Calculated properties

[r2SCAN+rVV10] CsNbI₃ (space group P6₃/mmc): unit cell volume = 764.0 Å³, number of atoms in the cell = 20